Calculated properties

r2SCAN+U run on Y2Co2O7 [R-3, no. 148] finished: cell volume (hexagonal axes, Z = 6) = 712.8 Å³, volume per atom = 10.80 Å³
GGA-PBE run on YSbGa4Al2N8 [I-4m2, no. 119] finished: cell volume (Z = 2) = 420.5 Å³
r²SCAN run on Sr3AlO [Pm-3m, no. 221] finished: cell volume (Z = 1) = 138.2 Å³
BEEF-vdW run on Ti3Al4 [I4/mmm, no. 139] finished: cell volume = 228.5 Å³, number of atoms in the cell = 14
r²SCAN run on HfTiV2Si4 [Pmmm, no. 47] finished: cell volume = 114.4 Å³, number of formula units Z = 1
HSE run on NbRh2Al5 [Cm, no. 8] finished: cell volume (Z = 2) = 239.1 Å³
r²SCAN run on ordered Mg0.5Zn0.5Cl2 [Pc, no. 7] finished: cell volume = 320.2 Å³, number of atoms in the cell = 12
r2SCAN+U run on La10Mg5Ga2Ge3O29 [P1, no. 1] finished: cell volume (Z = 1) = 592.4 Å³
MACE-MPA-0 (machine-learned potential) run on Lu2GaScS6 [P-6m2, no. 187] finished: cell volume (10 atoms) = 228.1 Å³
r²SCAN run on L12 ZrIr3 finished: cell volume = 61.84 Å³, number of atoms in the cell = 4
PET-OMat-S (machine-learned potential) run on In2Ga2STe5 [Cm] finished: cell volume = 681.3 Å³, number of formula units Z = 2
PET-MAD-S 1.6+D3(BJ) (machine-learned potential) run on γ-CuI [F-43m, no. 216] finished: cell volume = 212.8 Å³, number of formula units Z = 4, volume per atom = 26.59 Å³